DFT results

MgBr2 (P-3m1), (0001) surface, ending in Br over Mg by r2SCAN+rVV10 → cleavage energy 12.5 meV/Å², tensile surface stress averaged over directions 0.0 N/m